crystal & space group & method & result \\
\hline
monoclinic RbAsS2 & Cc, no. 9 & r²SCAN & volume of the unit cell 516.2 Å³; number of atoms in the cell 16; volume per atom 32.26 Å³ \\
hexagonal Ti4AlC2Bi & P-6m2, no. 187 & PET-MAD-S 1.6 (machine-learned potential) & volume of the unit cell (8 atoms) 119.7 Å³ \\
D019 Co3Pt & - & r²SCAN & volume of the unit cell 95.92 Å³; number of atoms in the cell 8 \\
orthorhombic Cu2CdSnS4 & Pmn21, no. 31 & r2SCAN+rVV10 & volume of the unit cell 334.6 Å³; number of atoms in the cell 16 \\
orthorhombic Y2ScAlN4 & Pmmm, no. 47 & r²SCAN & volume of the unit cell (8 atoms) 100.7 Å³; volume per atom 12.59 Å³ \\
cubic NdOs4Sb12 & Im-3, no. 204 & r²SCAN & volume of the unit cell 820.8 Å³; number of formula units Z 2; volume per atom 24.14 Å³ \\
SiSF2 & Pnna & r2SCAN+rVV10 & volume of the unit cell (16 atoms) 293.3 Å³; volume per atom 18.33 Å³ \\
monoclinic Ba15CaHf16O48 & Cm, no. 8 & r2SCAN0 & volume of the unit cell 2298 Å³; number of formula units Z 2 \\
Sn2AsTe & R-3m & BEEF-vdW & volume of the unit cell (hexagonal axes) 349.8 Å³; number of atoms in the cell 12 \\
cubic ZrOSe & F-43m, no. 216 & MACE-MPA-0 (machine-learned potential) & volume of the unit cell (12 atoms) 220.4 Å³ \\
monoclinic Cs2YUSe4 & P2/m, no. 10 & r2SCAN+rVV10 & volume of the unit cell 264.2 Å³; number of atoms in the cell 8 \\
Ca4AsBiO & I4mm & GGA-PBE & volume of the unit cell 354.0 Å³; number of atoms in the cell 14; volume per atom 25.29 Å³ \\